Calculated properties

Formula & Symmetry & Method & Result \\
\hline
LiSc3O4 & Pm-3m & r2SCAN & cell volume 82.88 Å³; number of atoms in the cell 8; volume per atom 10.36 Å³ \\
C₃NNb₄ & No. 194 & r2SCAN & cell volume (Z = 2) 178.4 Å³ \\
NbMo2Pt2Si6 & Cm & PBEsol & conventional cell volume 313.8 Å³; number of atoms in the cell 22 \\
Rb5Fe3Cl12 & Fmm2 & r2SCAN+U+rVV10 & cell volume 2320 Å³; number of formula units Z 4 \\